DFT results

r2SCAN+rVV10 run on IrReAs₂Te₂ (P1̄) finished: formation energy = -0.25 eV per atom
DFT-r2SCAN run on CaO₂ (Immm) finished: formation energy = -2.14 eV per atom [measured: CaO2 (I4/mmm): formation enthalpy = -661 kJ/mol (298 K)]
DFT-r2SCAN run on VFeP (F-43m) finished: formation energy = -0.64 eV per atom
DFT-r2SCAN run on TiIn₇ (Amm2) finished: formation energy = -0.05 eV per atom
DFT-r2SCAN run on NbPS (Immm) finished: formation energy = -0.97 eV per atom
r2SCAN+rVV10 run on Ba₂Pt (R3̄m) finished: formation energy = -0.67 eV per atom
DFT (LDA) run on HfZrTiN₃ (I4mm) (remark: doubtful: it includes the strain energy of another functional's geometry) finished: formation energy = -2.15 eV per atom
DFT-r2SCAN run on RbCu₂P (R3̄m) finished: formation energy = -0.20 eV per atom
r2SCAN+rVV10 run on AuTl (Fm3̄m) finished: formation energy = 0.03 eV per atom
DFT-PBE run on Rb₄TiSe₄ (P4̄3m) (remark: doubtful: it includes the strain energy of another functional's geometry) finished: formation energy = -1.18 eV per atom
DFT-r2SCAN run on K₆Zn₂O₅ (I4̄2m) finished: formation energy = -1.31 eV per atom
r2SCAN+D4 run on H₂O₂ (P4₁2₁2) finished: formation energy = -0.54 eV per atom
DFT-PBE run on Si₉H (P3̄m1) finished: formation energy = 0.02 eV per atom
DFT-r2SCAN run on LiO₃ (Imm2) finished: formation energy = -0.66 eV per atom
DFT-r2SCAN run on NaHF(BF4) (P-1) finished: formation energy = -2.78 eV per atom
r2SCAN+rVV10 run on NaICl₄ (I4/mcm) finished: formation energy = -0.96 eV per atom
DFT-r2SCAN run on FeNiSn₄ (I422) finished: formation energy = 0.08 eV per atom
r2SCAN+rVV10 run on C₂₈P₂₀S₉ (P3), no spin finished: formation energy = 0.00 eV per atom
DFT-PBEsol run on GeC7 (P-43m) finished: formation energy = 0.68 eV per atom
DFT-r2SCAN run on Li₂ZnMo₂N₄ (P3m1) finished: formation energy = -0.61 eV per atom
DFT-PBE run on TiMnSb₂ (P3̄m1) finished: formation energy = -0.23 eV per atom
DFT-PBE run on Al2AsSb (R3m) finished: formation energy = -0.29 eV per atom
r2SCANh run on In₃Hf₄Ta₃O₂₀ (P1̄) finished: formation energy = -3.10 eV per atom
HSE06+D3 run on KTaTe₂ (P6̄m2) finished: formation energy = -0.71 eV per atom
DFT-r2SCAN run on KLaPdO₃ (C2/m) finished: formation energy = -2.19 eV per atom
DFT-PBE run on Cs₂Hg₃Se₄ (Ibam) finished: formation energy = -0.62 eV per atom
DFT-PBE run on PtAlO₂ (R3̄m) finished: formation energy = -1.94 eV per atom
SevenNet-l3i5 (machine-learned potential) run on ZrTiN (P4/nmm) finished: formation energy = -1.20 eV per atom
r2SCAN+rVV10 run on Li₂HfTeO₆ (R3) finished: formation energy = -2.38 eV per atom
DFT-r2SCAN run on BeGeN₂ (P4̄m2) finished: formation energy = -0.76 eV per atom
DFT (LDA) run on ordered Zn₀.₂₅Cd₀.₇₅O (Pm3̄m) finished: formation energy = -1.39 eV per atom
DFT-r2SCAN run on TiO₂ (I4/mmm) finished: formation energy = -3.28 eV per atom [measured: TiO2 (phase not stated): formation enthalpy = -944.1 kJ/mol, or -3.262 eV/atom (298 K)]